Calculated properties

CsBS3O11 (space group P21/c) by r²SCAN → stiffness coefficient c46 -0.3 GPa
La6In2ON (space group Fm-3m) by r2SCAN+rVV10 → stiffness coefficient c11 136 GPa, stiffness coefficient c12 40.1 GPa, stiffness coefficient c44 42.0 GPa
Sc5MgAg6 (space group Immm) by r²SCAN → stiffness coefficient c11 138 GPa, stiffness coefficient c12 72.1 GPa, stiffness coefficient c13 42.4 GPa, stiffness coefficient c22 105 GPa, stiffness coefficient c23 71.4 GPa, stiffness coefficient c33 140 GPa
Mg5In5Ga2 (space group C2/m) by r²SCAN → stiffness coefficient c44 13.9 GPa, stiffness coefficient c55 12.4 GPa, stiffness coefficient c66 11.4 GPa, stiffness coefficient c15 0.6 GPa, stiffness coefficient c25 -0.6 GPa, stiffness coefficient c35 -1.1 GPa
LiCd4Ge5O14(OH) (space group P-1) by r²SCAN → stiffness coefficient c11 144 GPa, stiffness coefficient c12 60.8 GPa, stiffness coefficient c13 55.7 GPa, stiffness coefficient c22 146 GPa, stiffness coefficient c23 71.2 GPa, stiffness coefficient c33 155 GPa
Sr2PdPtAl4 (space group Amm2) by r²SCAN → stiffness coefficient c11 119 GPa, stiffness coefficient c12 52.4 GPa, stiffness coefficient c13 33.2 GPa, stiffness coefficient c22 147 GPa, stiffness coefficient c23 28.4 GPa, stiffness coefficient c33 78.9 GPa
Ta3Ru4Zn (space group P4/mmm) by r²SCAN → stiffness coefficient c11 420 GPa, stiffness coefficient c12 161 GPa, stiffness coefficient c13 194 GPa, stiffness coefficient c33 403 GPa, stiffness coefficient c44 125 GPa, stiffness coefficient c66 83.3 GPa
La8GeSb5 (space group I-4) by r2SCAN+rVV10 → stiffness coefficient c11 112 GPa, stiffness coefficient c12 36.7 GPa, stiffness coefficient c13 31.2 GPa, stiffness coefficient c33 105 GPa, stiffness coefficient c44 23.5 GPa, stiffness coefficient c66 25.6 GPa
TiMnRhSi (space group F-43m) by r²SCAN → stiffness coefficient c11 434 GPa, stiffness coefficient c12 143 GPa, stiffness coefficient c44 126 GPa
Ge3As2P (space group C2/m) by r2SCAN+rVV10 → stiffness coefficient c46 18.3 GPa
La2Ga2Ge (space group Cmcm) by r²SCAN → stiffness coefficient c11 113 GPa, stiffness coefficient c12 32.6 GPa, stiffness coefficient c13 53.2 GPa, stiffness coefficient c22 149 GPa, stiffness coefficient c23 39.2 GPa, stiffness coefficient c33 112 GPa
Pb2PdBr6 (space group P2_1/c) by r2SCAN+rVV10 → stiffness coefficient c44 18.0 GPa, stiffness coefficient c55 13.5 GPa, stiffness coefficient c66 15.7 GPa, stiffness coefficient c15 -3.3 GPa, stiffness coefficient c25 2.0 GPa, stiffness coefficient c35 0.5 GPa
Y2HfZrN4 (space group P2/m) by r²SCAN → stiffness coefficient c11 424 GPa, stiffness coefficient c12 108 GPa, stiffness coefficient c13 122 GPa, stiffness coefficient c22 426 GPa, stiffness coefficient c23 122 GPa, stiffness coefficient c33 422 GPa
monoclinic double perovskite Sr2CaMoO6 by r²SCAN → stiffness coefficient c44 68.6 GPa, stiffness coefficient c55 60.7 GPa, stiffness coefficient c66 70.2 GPa, stiffness coefficient c15 -2.2 GPa, stiffness coefficient c25 8.7 GPa, stiffness coefficient c35 -11.4 GPa
Nb3Zn2N (space group P4132) by r²SCAN → stiffness coefficient c11 353 GPa, stiffness coefficient c12 129 GPa, stiffness coefficient c44 128 GPa
ScAs3O9 (space group Cc) by r²SCAN → stiffness coefficient c11 87.2 GPa, stiffness coefficient c12 32.5 GPa, stiffness coefficient c13 15.0 GPa, stiffness coefficient c22 81.2 GPa, stiffness coefficient c23 25.5 GPa, stiffness coefficient c33 55.7 GPa
ZrIrSi (space group P-62m) by r²SCAN → stiffness coefficient c11 395 GPa, stiffness coefficient c12 143 GPa, stiffness coefficient c13 142 GPa, stiffness coefficient c33 353 GPa, stiffness coefficient c44 113 GPa
FeTe2 (space group Pa-3) by r²SCAN → stiffness coefficient c11 88.7 GPa, stiffness coefficient c12 9.7 GPa, stiffness coefficient c44 35.1 GPa
IrF4 (space group P212121) by r²SCAN → stiffness coefficient c44 43.3 GPa, stiffness coefficient c55 32.2 GPa, stiffness coefficient c66 22.0 GPa
Ca4Ga3Ge (space group Pmm2) by r²SCAN → stiffness coefficient c44 25.9 GPa, stiffness coefficient c55 33.7 GPa, stiffness coefficient c66 39.6 GPa
KVHSe2O7 (space group P21/m) by r2SCAN+U → stiffness coefficient c46 13.7 GPa
FeTa3(PO4)6 (space group R3) by r2SCAN+U → stiffness coefficient c15 -2.0 GPa
SrNi(SeO4)2 (space group R-3) by r2SCAN+U → stiffness coefficient c11 129 GPa, stiffness coefficient c12 47.0 GPa, stiffness coefficient c13 36.7 GPa, stiffness coefficient c33 74.5 GPa, stiffness coefficient c44 38.5 GPa, stiffness coefficient c14 12.4 GPa
HfPt5Zn2 (space group I4/mmm) by r²SCAN → stiffness coefficient c11 313 GPa, stiffness coefficient c12 167 GPa, stiffness coefficient c13 185 GPa, stiffness coefficient c33 271 GPa, stiffness coefficient c44 108 GPa, stiffness coefficient c66 119 GPa